{"compound": "Cd4BeTe5", "space_group": "I-4", "system": "temperature: 300, grain: 20, mass of: Be, mass: 112.4", "method": "Boltzmann equation in r²SCAN, with Be's mass set to 112.4", "share of the lattice thermal conductivity that is tunnelling between modes at 300 K by the Boltzmann equation in r2SCAN, with one element's mass changed [%]": 2.71, "share of the heat-carrying phonons' scattering that is by four-phonon collisions at 300 K by the Boltzmann equation in r2SCAN, with one element's mass changed [%]": 16.1, "free path beyond which half of the heat is carried at 300 K by the Boltzmann equation in r2SCAN, with one element's mass changed [nm]": 168.3, "lattice thermal conductivity along a at 300 K by the Boltzmann equation in r2SCAN, with one element's mass changed [W/(m K)]": 4.39, "lattice thermal conductivity along b at 300 K by the Boltzmann equation in r2SCAN, with one element's mass changed [W/(m K)]": 4.39, "lattice thermal conductivity along c at 300 K by the Boltzmann equation in r2SCAN, with one element's mass changed [W/(m K)]": 4.05}
{"compound": "tetragonal Cu3Ni12Mn", "space_group": "P4/mmm, tetragonal", "method": "r2SCAN", "electrons per atom (filled shells, Mn 3d)": 5.7, "band centre from the Fermi level (filled shells, Mn 3d) [eV]": -2.62, "electrons per atom (filled shells, Ni 3d)": 8.8, "band centre from the Fermi level (filled shells, Ni 3d) [eV]": -2.01, "electrons per atom (filled shells, Cu 3d)": 9.7, "band centre from the Fermi level (filled shells, Cu 3d) [eV]": -3.09}
{"compound": "tetragonal PdBi2O4", "space_group": "P4/ncc, tetragonal", "method": "r²SCAN+SOC", "remark": "The undoped crystal's own electrons and holes change the coefficient by 10 μV/K or more up to 10¹⁹ per cm³ at 300 K, up to 10²⁰ at 600 K and up to 10²⁰ at 900 K, and the second set's often at heavier doping and lower temperature too. Those values hang on the gap, and on giving electrons and holes the same relaxation time. r2SCAN usually makes a gap too narrow. HSE06 gives these bands a gap of 1.43 eV", "undoped conductivity over relaxation time (a, 300 K) [×10¹⁸ per Ω m s]": 0.042, "undoped conductivity over relaxation time (a, 600 K) [×10¹⁸ per Ω m s]": 0.91, "undoped conductivity over relaxation time (a, 900 K) [×10¹⁸ per Ω m s]": 2.9, "undoped conductivity over relaxation time (c, 300 K) [×10¹⁸ per Ω m s]": 0.11, "undoped conductivity over relaxation time (c, 600 K) [×10¹⁸ per Ω m s]": 2.5, "undoped conductivity over relaxation time (c, 900 K) [×10¹⁸ per Ω m s]": 8.3}
{"compound": "NaUO3", "space_group": "Pnma", "system": "at 300 K", "method": "r²SCAN+U", "median free path (heat carriers) [nm]": 15, "median speed (heat carriers) [km/s]": 2.4, "median lifetime (heat carriers) [ps]": 6.0}
{"compound": "AgZn2InTe4", "space_group": "I-42m", "system": "(001) surface, ending in half a plane of Zn over 2 Te", "method": "r²SCAN+rVV10", "surface energy [J/m²]": 0.5}
{"compound": "orthorhombic La3ONTe2", "space_group": "Pnma, orthorhombic", "method": "r²SCAN+rVV10", "hole mass (along b) [m_e]": 0.33, "hole mass (along c) [m_e]": 2.5, "hole mass (along a) [m_e]": 4.6}
{"compound": "rhombohedral PbAg2SrCl6", "space_group": "R-3, rhombohedral", "method": "r²SCAN+rVV10", "distance to the next valence band [eV]": 0.10}
{"compound": "(30-1)-oriented monoclinic Cu4Ba3As4 surface", "space_group": "C2/m, monoclinic", "method": "r2SCAN", "surface energy [J/m²]": 0.6}
{"compound": "cubic Ni2Mg3Si", "space_group": "Fd-3m, cubic", "method": "r2SCAN", "volume [Å³ per atom]": 15}
{"compound": "cubic BaSnO3(100) with a rhombohedral Ni3Se2(10-11) overlayer", "method": "r²SCAN+rVV10", "remark": "this method failed a lab check: work of separation", "work of separation [J/m²]": 0.976}
{"compound": "orthorhombic SiS2", "system": "iodine-for-sulfur substitution (I_S), 1/24 substitution", "method": "MACE-MPA-0 (machine-learned potential)", "remark": "doubtful: it includes the strain energy of another functional's geometry", "substitution energy [eV]": 1.6}
{"compound": "Mg8Rh2Ag", "space_group": "Cmmm", "method": "r2SCAN", "permittivity at 633 nm (ε1)": -6.2, "permittivity at 633 nm (ε2)": 15}
{"compound": "MgCu4Zn8", "space_group": "I4/mmm", "method": "r2SCAN", "states at the Fermi level per eV per atom of its element (Cu 3d)": 0.041, "states at the Fermi level per eV per atom of its element (Zn 3d)": 0.004}
{"compound": "Nb2W5", "space_group": "R-3m", "method": "PBEsol", "volume [Å³ per atom]": 16}
{"compound": "La2Se3", "space_group": "P21/m", "system": "at 600 K", "method": "r²SCAN+rVV10", "frequency below which heat is carried (50%) [cm-1]": 44, "frequency below which heat is carried (90%) [cm-1]": 123}
{"compound": "orthorhombic GaTa4C2", "space_group": "Cmcm, orthorhombic", "system": "nitrogen interstitial (N_i)", "method": "r2SCAN", "binding energy of one added N atom [eV]": -0.52, "volume that one added N atom takes up [Å³]": 9.6, "change of the cell's net moment with one N atom added [μB]": 0.00}
{"compound": "Y2NiIr3Si4", "space_group": "P-4m2", "method": "r2SCAN", "volume [Å³ per atom]": 16}
{"compound": "rhombohedral Ga3Co4Nb", "space_group": "R-3m, rhombohedral", "method": "r2SCAN", "electrons per atom (filled shells, Ga 4p)": 2.4, "band centre from the Fermi level (filled shells, Ga 4p) [eV]": -4.13}
{"compound": "hexagonal NiCo3", "space_group": "P-6m2, hexagonal", "method": "r²SCAN+SOC", "spin magnetisation [T]": 1.67}
{"compound": "monoclinic FeLa2MgO6", "space_group": "C2/m, monoclinic", "method": "r2SCAN", "lattice constant a [Å]": 9.415, "lattice constant b [Å]": 5.430, "lattice constant c [Å]": 5.505, "density [g/cm³]": 6.565, "mean distance to the nearest neighbour [Å]": 2.003, "β of the conventional cell [°]": 125.3}
{"compound": "orthorhombic AuPt2Sc5", "space_group": "Pbam, orthorhombic", "method": "r2SCAN", "resistivity times mean free path along worst axis [×10⁻¹⁶ Ω m²]": 32.0}
{"compound": "perovskite AlTi3C", "system": "+2.4% biaxial strain parallel to (001), zero out-of-plane strain", "method": "HSE03", "lowest optical phonon at the zone centre (negative if imaginary) [cm⁻¹]": 200.4}
{"compound": "melt-quenched amorphous Ge0.16Sb0.48Se0.29S0.07", "method": "r²SCAN with HSE06's shift", "remark": "a learned potential made the glass; this method failed a lab check: Tauc gap, between like materials", "calculated Tauc gap [eV]": 0.532}
{"compound": "rhombohedral Al9Ni3Sc", "space_group": "R32, rhombohedral", "method": "r2SCAN", "quadrupole coupling size (Ni) [MHz]": 3.79, "highest NQR line (Ni) [MHz]": 2.09}